{"compound": "ordered FeCo2Si0.25Ge0.75", "space_group": "Pm-3m", "method": "PBEsol", "unit cell volume [Å³]": 177.6, "number of atoms in the cell": 16}
{"compound": "BP", "space_group": "R-3m", "method": "SevenNet-0 (machine-learned potential)", "unit cell volume (hexagonal axes, 12 atoms) [Å³]": 141.4}
{"compound": "HfIr", "space_group": "Cmcm", "method": "r²SCAN", "unit cell volume [Å³]": 142.1, "number of atoms in the cell": 8, "volume per atom [Å³]": 17.76}
{"compound": "Mg2HgPb", "space_group": "Fm-3m", "method": "r²SCAN", "unit cell volume (Z = 4) [Å³]": 367.4}
{"compound": "V3PdZn8", "space_group": "P4/mmm", "method": "PBE", "remark": "not the ground state; doubtful", "unit cell volume [Å³]": 171.3, "number of formula units Z": 1, "volume per atom [Å³]": 14.27}
{"compound": "CrPt3", "space_group": "P63/mmc", "method": "r²SCAN", "unit cell volume [Å³]": 119.5, "number of formula units Z": 2}
{"compound": "LaAu", "space_group": "Pnma", "method": "PBEsol", "unit cell volume (8 atoms) [Å³]": 211.4}
{"compound": "ZrPd2Zn", "space_group": "P63/mmc", "method": "PBEsol", "unit cell volume [Å³]": 132.9, "number of formula units Z": 2}
{"compound": "Au2ZnSnS3Se", "space_group": "P1", "method": "r²SCAN", "unit cell volume [Å³]": 190.9, "number of formula units Z": 1}
{"compound": "ZnMoF6", "space_group": "R-3", "method": "PBEsol", "unit cell volume (hexagonal axes) [Å³]": 321.3, "number of atoms in the cell": 24}
{"compound": "Sc6Bi2SbTe3", "space_group": "C2/m", "method": "r²SCAN", "unit cell volume (Z = 2) [Å³]": 626.4}
{"compound": "NaBa31O31Br", "space_group": "I4mm", "method": "PBE0", "unit cell volume (Z = 2) [Å³]": 2739}
{"compound": "Ca6Cu2N4SO", "space_group": "I4/mmm", "method": "PBEsol", "unit cell volume [Å³]": 446.1, "number of atoms in the cell": 28}
{"compound": "CrPd4Au3", "space_group": "I4/mmm", "method": "TM", "unit cell volume [Å³]": 246.9, "number of formula units Z": 2, "volume per atom [Å³]": 15.43}
{"compound": "TaOI2", "space_group": "C2/m", "method": "r2SCAN+D3(BJ)", "unit cell volume [Å³]": 431.9, "number of formula units Z": 4}
{"compound": "Ba3ZrTi2O9", "space_group": "P4/mmm", "method": "rigid-ion Morse (force field)", "unit cell volume [Å³]": 203.0, "number of formula units Z": 1}